First-principles data

DFT (r2SCAN) run on BaTiSi2O7 (C2) finished: mean Bader atomic volume of barium = 21.6 Å³, mean Bader atomic volume of titanium = 7.3 Å³, mean Bader atomic volume of silicon = 2.9 Å³, mean Bader atomic volume of oxygen = 14.6 Å³
DFT (r2SCAN) run on Sr₄Ca₃Mg (P4/mmm) finished: mean Bader atomic volume of strontium = 32.1 Å³, mean Bader atomic volume of calcium = 62.9 Å³, mean Bader atomic volume of magnesium = 55.9 Å³
DFT (r2SCAN) run on SrCo2P4 (I4/mmm) finished: mean Bader atomic volume of strontium = 17.7 Å³, mean Bader atomic volume of cobalt = 12.9 Å³, mean Bader atomic volume of phosphorus = 18.0 Å³
DFT (r2SCAN) run on YRhIr (Imma) finished: mean Bader atomic volume of yttrium = 14.2 Å³, mean Bader atomic volume of rhodium = 18.2 Å³, mean Bader atomic volume of iridium = 20.7 Å³
r2SCAN+rVV10 run on AgInTeS (I2₁2₁2₁) finished: mean Bader atomic volume of silver = 23.5 Å³, mean Bader atomic volume of indium = 21.7 Å³, mean Bader atomic volume of tellurium = 40.0 Å³, mean Bader atomic volume of sulfur = 28.4 Å³
DFT (r2SCAN) run on Zr₂Ti (Cmcm) finished: mean Bader atomic volume of zirconium = 23.3 Å³, mean Bader atomic volume of titanium = 17.6 Å³
r2SCAN+rVV10 run on Mg₃Te₂Se (Cc) finished: mean Bader atomic volume of magnesium = 7.3 Å³, mean Bader atomic volume of tellurium = 57.3 Å³, mean Bader atomic volume of selenium = 47.8 Å³
DFT (r2SCAN) run on TlSrInF6 (Imma) finished: mean Bader atomic volume of thallium = 33.4 Å³, mean Bader atomic volume of strontium = 16.9 Å³, mean Bader atomic volume of indium = 11.4 Å³, mean Bader atomic volume of fluorine = 16.6 Å³
r2SCAN+rVV10 run on Tl₂HgBr₂ (P2₁/m) finished: mean Bader atomic volume of thallium = 30.5 Å³, mean Bader atomic volume of mercury = 34.7 Å³, mean Bader atomic volume of bromine = 35.2 Å³
DFT (r2SCAN) run on TiV₂PdN (P4/mmm) finished: mean Bader atomic volume of titanium = 9.6 Å³, mean Bader atomic volume of vanadium = 10.7 Å³, mean Bader atomic volume of palladium = 22.8 Å³, mean Bader atomic volume of nitrogen = 10.2 Å³
DFT (r2SCAN) run on LaRhGa₆ (P4/mmm) finished: mean Bader atomic volume of lanthanum = 22.9 Å³, mean Bader atomic volume of rhodium = 20.2 Å³, mean Bader atomic volume of gallium = 17.8 Å³
DFT (r2SCAN) run on SrHAsO₄·H₂O (Pbca) finished: mean Bader atomic volume of strontium = 17.2 Å³, mean Bader atomic volume of hydrogen = 1.6 Å³, mean Bader atomic volume of arsenic = 7.9 Å³, mean Bader atomic volume of oxygen = 16.4 Å³
DFT (r2SCAN) run on KPaV₂O₈ (P3̄m1) finished: mean Bader atomic volume of potassium = 20.9 Å³, mean Bader atomic volume of protactinium = 16.0 Å³, mean Bader atomic volume of vanadium = 7.9 Å³, mean Bader atomic volume of oxygen = 19.2 Å³
DFT (r2SCAN) run on Ca₂TiNi₃As₄ (P4̄m2) finished: mean Bader atomic volume of calcium = 13.3 Å³, mean Bader atomic volume of titanium = 11.5 Å³, mean Bader atomic volume of nickel = 14.6 Å³, mean Bader atomic volume of arsenic = 22.2 Å³
r2SCAN+U run on SrNiPuO₆ (C2/c) finished: mean Bader atomic volume of strontium = 17.6 Å³, mean Bader atomic volume of nickel = 7.7 Å³, mean Bader atomic volume of plutonium = 13.1 Å³, mean Bader atomic volume of oxygen = 14.9 Å³
DFT (r2SCAN) run on Pt₅B₂ (C2/c) finished: mean Bader atomic volume of platinum = 16.6 Å³, mean Bader atomic volume of boron = 5.4 Å³
DFT (r2SCAN) run on Zr₆P₂N (C2/m) finished: mean Bader atomic volume of zirconium = 17.3 Å³, mean Bader atomic volume of phosphorus = 22.4 Å³, mean Bader atomic volume of nitrogen = 12.4 Å³
r2SCAN+rVV10 run on C₅H₈IN₃ (P2₁/c) finished: mean Bader atomic volume of carbon = 9.0 Å³, mean Bader atomic volume of hydrogen = 5.3 Å³, mean Bader atomic volume of nitrogen = 14.9 Å³, mean Bader atomic volume of iodine = 54.3 Å³
DFT (r2SCAN) run on CaNi₅As₂ (Immm) finished: mean Bader atomic volume of calcium = 12.5 Å³, mean Bader atomic volume of nickel = 12.9 Å³, mean Bader atomic volume of arsenic = 17.0 Å³
DFT (r2SCAN) run on Ba₃Sn₄Ge₂ (C2/m) finished: mean Bader atomic volume of barium = 29.8 Å³, mean Bader atomic volume of tin = 36.8 Å³, mean Bader atomic volume of germanium = 31.3 Å³
DFT (r2SCAN) run on CaY₂Cu (P4/mmm) finished: mean Bader atomic volume of calcium = 20.1 Å³, mean Bader atomic volume of yttrium = 32.2 Å³, mean Bader atomic volume of copper = 32.2 Å³
DFT (r2SCAN) run on CaMn₂Ge₂ (I4/mmm) finished: mean Bader atomic volume of calcium = 14.0 Å³, mean Bader atomic volume of manganese = 15.1 Å³, mean Bader atomic volume of germanium = 25.1 Å³
DFT (r2SCAN) run on Hf₅Ru₄Ag (P4/mmm) finished: mean Bader atomic volume of hafnium = 13.4 Å³, mean Bader atomic volume of ruthenium = 21.2 Å³, mean Bader atomic volume of silver = 22.2 Å³
r2SCAN+rVV10 run on Cs₂KPaS₄ (P2/m) finished: mean Bader atomic volume of cesium = 38.6 Å³, mean Bader atomic volume of potassium = 20.5 Å³, mean Bader atomic volume of protactinium = 19.5 Å³, mean Bader atomic volume of sulfur = 34.4 Å³
DFT (r2SCAN) run on Sc₅Ga₂Te (I4/mcm) finished: mean Bader atomic volume of scandium = 14.4 Å³, mean Bader atomic volume of gallium = 29.7 Å³, mean Bader atomic volume of tellurium = 38.4 Å³
r2SCAN+rVV10 run on LaAgSnSe₃ (Cmcm) finished: mean Bader atomic volume of silver = 20.2 Å³, mean Bader atomic volume of lanthanum = 21.5 Å³, mean Bader atomic volume of tin = 24.4 Å³, mean Bader atomic volume of selenium = 30.6 Å³
r2SCAN+rVV10 run on Cs₂Rb₃NaCl₆ (C2/m) finished: mean Bader atomic volume of cesium = 38.3 Å³, mean Bader atomic volume of rubidium = 29.2 Å³, mean Bader atomic volume of sodium = 10.9 Å³, mean Bader atomic volume of chlorine = 39.6 Å³
DFT (r2SCAN) run on CoS (P4/m) finished: mean Bader atomic volume of cobalt = 12.6 Å³, mean Bader atomic volume of sulfur = 26.7 Å³
r2SCAN+rVV10 run on Rb₄Zr₆BCl₁₈ (C2/m) finished: mean Bader atomic volume of rubidium = 28.4 Å³, mean Bader atomic volume of zirconium = 13.0 Å³, mean Bader atomic volume of boron = 17.2 Å³, mean Bader atomic volume of chlorine = 31.6 Å³
r2SCAN+rVV10 run on BiSbTe (Pnma) finished: mean Bader atomic volume of bismuth = 29.4 Å³, mean Bader atomic volume of antimony = 32.6 Å³, mean Bader atomic volume of tellurium = 37.3 Å³
DFT (r2SCAN) run on FePt2Cu (R-3m) finished: mean Bader atomic volume of iron = 10.7 Å³, mean Bader atomic volume of platinum = 16.7 Å³, mean Bader atomic volume of copper = 11.2 Å³
DFT (r2SCAN) run on ordered CoGa₀.₂₅Al₀.₇₅ (Pmmm) finished: mean Bader atomic volume of cobalt = 16.2 Å³, mean Bader atomic volume of gallium = 11.7 Å³, mean Bader atomic volume of aluminum = 5.0 Å³